First-principles data

At the DFT-PBEsol level, zinc oxide shows a unit cell volume (Z = 2) of 47.17 Å³.

At the DFT-PBEsol level, InCu7O4 (P2/m) shows a unit cell volume of 165.9 Å³ and a number of atoms in the cell of 12.

According to DFT-PBEsol, SnSi5Ge6 (P3m1) has a volume of the unit cell (Z = 1) of 268.7 Å³.

At the DFT (r2SCAN) level, Sr2Sb2O2S3 (C2/m) shows a unit cell volume of 396.1 Å³ and a number of atoms in the cell of 18.

According to r2SCAN+rVV10, NaMgP7 (P213) has a volume of the conventional unit cell (36 atoms) of 724.3 Å³.

At the DFT-PBE level, DyMnSi (Pnma) shows a unit cell volume (12 atoms) of 212.4 Å³.

According to r2SCAN+rVV10, CsCu(OH)2 (P21/c) has a unit cell volume of 187.6 Å³ and a number of atoms in the cell of 12.

At the DFT-PBEsol level, Zr3Te (I-4) shows a volume of the unit cell of 709.3 Å³, a number of atoms in the cell of 32 and a volume per atom of 22.17 Å³.

At the hybrid DFT (HSE06) level, PbPtO2 (Imma) shows a volume of the unit cell of 246.2 Å³ and a number of formula units Z of 4.

At the r2SCAN+rVV10 level, Sr2SiS4 (Fd-3m) shows a unit cell volume (56 atoms) of 1398 Å³.

At the Stillinger-Weber (force field) level, CdHg3ZnTe5 (R3m) shows a unit cell volume (hexagonal axes) of 977.1 Å³ and a number of formula units Z of 3.

According to GFN1-xTB (tight binding), PbBi6Te10 (R-3m) has a cell volume V (hexagonal axes) of 1551 Å³ and a number of formula units Z of 3.